We ran r2SCAN+U on CrGaO3 (C2/c, no. 15) and found that its S_vib(50 K) is 2.5 J/(mol K), its S_vib(100 K) is 14.0 J/(mol K), its S_vib(200 K) is 46.0 J/(mol K), its S_vib(298 K) is 77.0 J/(mol K), its S_vib(600 K) is 149.0 J/(mol K) and its S_vib(1000 K) is 209.0 J/(mol K).
When amorphous W78Ca22 is calculated with r2SCAN meta-GGA (remark: a learned potential made the glass; the alloy has partly unmixed), the vibrational entropy S_vib at 300 K is 4.69 k_B per atom and the zero-point energy is 24.9 meV atom⁻¹.
When Sn4AuSb (Cmcm, no. 63) is calculated with r2SCAN meta-GGA, the distance to the convex hull is 118 meV atom⁻¹, the cohesive energy is 3.11 eV/atom, the Fermi-level density of states is 0.43 per eV per atom, the γ_band is 6.12 mJ/(mol K²), the ρ is 8.32 g cm⁻³ and the energy of formation including the spin-orbit interaction is 0.059 eV/atom.
We ran r2SCAN meta-GGA on NiCo3Si8 (Pm-3m, no. 221) and found that its specific heat c at T = 300 K is 0.558 J/g·K and its Cel is 2 J/(mol K).
We ran r2SCAN meta-GGA on TaCuGa2 (P4/mmm) and found that its frequency of the lowest Γ-point optical mode (negative values denote imaginary frequencies) is 110.7 cm⁻¹, its mean linear expansion coefficient α at 300 K is 10.80 ppm/°C, its Grüneisen γ(300 K) is 1.907, its CP(T = 300 K) is 97.28 J/(mol K) and its standard entropy at 298.15 K is 137.68 J/(mol K).
When VSnO4 (Cmmm, no. 65) is calculated with r2SCAN+U, the isochoric molar heat capacity at 50 K is 10.2 J/(mol K), the isochoric molar heat capacity at 100 K is 36.6 J/(mol K), the isochoric molar heat capacity at 200 K is 83.4 J/(mol K), the isochoric molar heat capacity at 298 K is 109.8 J/(mol K), the isochoric molar heat capacity at 600 K is 137.4 J/(mol K) and the isochoric molar heat capacity at 1000 K is 144.6 J/(mol K).
We ran r2SCAN meta-GGA on InAu12Pd3 (P4/mmm, no. 123) and found that its distance to the convex hull is 43 meV atom⁻¹, its cohesive energy is 3.59 eV/atom, its Fermi-level density of states is 0.26 per eV per atom, its γ_band is 9.8 mJ/(mol K²), its ρ is 16.89 g cm⁻³ and its energy of formation including the spin-orbit interaction is -0.104 eV/atom.
When GaCuP (Pmm2, no. 25) is calculated with PET-MAD, harmonic, on a structure that the potential relaxed and DFT didn't, the ω_upper/ω_lower of the lowest phonon gap (MLIP, 1 if none) is 1.13, the zero-point energy from a machine-learned potential is 39.5 meV atom⁻¹ and the vibrational contribution to the entropy at T = 298 K (ML potential) is 88.2 J/(mol K).